Computed values

| formula | symmetry | system | functional | remark | result | observed |
|---|---|---|---|---|---|---|
| HfTaC | No. 160 | - | DFT (r2SCAN) | - | density of states within about 0.2 eV of the Fermi level 0.585 states/eV per atom; mean Fermi velocity 4.360 10⁵ m/s | - |
| MoNbN2 | P-6m2 | - | DFT (LDA) | doubtful: it includes the strain energy of another functional's geometry | formation energy -1.02 eV per atom | - |
| Ti3V2Si3 | No. 193 | - | DFT (r2SCAN) | - | density 4.81 g/cm³ | - |
| RbYS2 | No. 166 | - | GW (G₀W₀@PBE) | - | calculated smallest direct gap 4.392 eV | - |
| CrSb2S4I | No. 12 | - | r²SCAN+rVV10 | - | largest atomic moment 2.77 μB; magnetisation 0.00 T; lead of parallel spins over the best other order -2 meV per magnetic atom | - |
| KGeClF2 | P21/m | - | DFT (PBE) | - | Fröhlich coupling α of the electrons 6.53; Fröhlich coupling α of the holes 8.51; electronic permittivity behind the polarons 2.63; static permittivity behind the polarons 7.2; mean energy of the longitudinal polar phonons 27 meV | - |
| hexagonal HfB2 | - | - | DFT (PBEsol) | doubtful | resistivity from phonons at 300 K (along c) 5.465 μΩ cm | resistivity = 10 μΩ cm |
| GaAl2PAs2 | No. 119 | - | DFT (PBEsol) | - | transverse speed of sound in a polycrystal 3.340 km/s; elastic Debye temperature 394.6 K | - |
| Cs2NiHgH6 | No. 225 | - | r²SCAN+rVV10 | - | density 5.30 g/cm³; energy above competing phases 10 meV/atom; cohesive energy 2.37 eV/atom | - |
| ordered Hg0.5Cd0.5S | No. 160 | - | HSE06@PBE | - | calculated smallest direct gap 1.078 eV | - |
| BaSiF6 | No. 166 | - | SCAN | - | calculated smallest direct gap 8.689 eV | - |
| KBi2FeO6 | No. 146 | - | hybrid DFT (HSE06) | - | net magnetic moment 0.00 μB per atom | - |
| B1 HfC | - | - | SevenNet-0 (machine-learned potential) | - | longitudinal speed of sound in a polycrystal 6.041 km/s; transverse speed of sound in a polycrystal 3.475 km/s; elastic Debye temperature 494.1 K | Debye temperature = 549 K (NaCl type, calorimetric) |
| Ac4Rh3 | I-43d | - | DFT (r2SCAN) | - | formation energy -0.66 eV per atom | - |
| LiTaS3 | No. 63 | - | DFT (r2SCAN) | - | calculated band gap 0.24 eV | - |
| KZnSb | No. 187 | +1.5% biaxial strain in the (0001) plane | DFT (PBEsol) | - | strain normal to the (0001) plane -0.435 % | - |
| rhombohedral LiNbO3 | No. 161 | - | DFT (r2SCAN) | - | depth of absorption at 30.4 nm by TDDFT 12.1 nm; depth of absorption at 58.4 nm by TDDFT 8.4 nm; reflectance at 30.4 nm by TDDFT 1.2 %; reflectance at 58.4 nm by TDDFT 7.8 % | - |
| Ba2GeH4 | No. 42 | - | hybrid DFT (HSE06) | - | volume 19.2 Å³ per atom | - |
| NbTiCN | No. 156 | - | revPBE | - | formation energy -0.75 eV per atom | - |
| PtS | P42/mmc | at 3 GPa | DFT (PBEsol) | - | change in volume -2.053 % | - |
| BaCoP2 | No. 63 | - | DFT (r2SCAN) | - | volume 22.1 Å³ per atom | - |
| Heusler HfCu2Al | Fm-3m | - | DFT (LDA) | - | density of states within about 0.2 eV of the Fermi level 0.292 states/eV per atom; mean Fermi velocity 7.786 10⁵ m/s; shear modulus (Hill average) 58.00 GPa; Young's modulus (Hill average) 155.5 GPa; elastic constant C11 211.0 GPa; elastic constant C12 138.2 GPa | - |
| PtAuPbBi | No. 156 | - | DFT (r2SCAN) | - | resistivity at 300 K of a square wire 8 nm wide in r2SCAN 27.1 μΩ cm | - |
| AuPd2CuSn2 | P-3m1 | - | DFT (PBEsol) | - | density of states within about 0.2 eV of the Fermi level 0.267 states/eV per atom; Drude plasma energy (mean over directions) 6.322 eV; Drude plasma energy (in the basal plane) 6.845 eV; Drude plasma energy (along c) 5.120 eV; resistivity times mean free path, ρλ (mean over directions) 12.51 10⁻¹⁶ Ω m²; resistivity times mean free path, ρλ (in the basal plane) 10.98 10⁻¹⁶ Ω m² | - |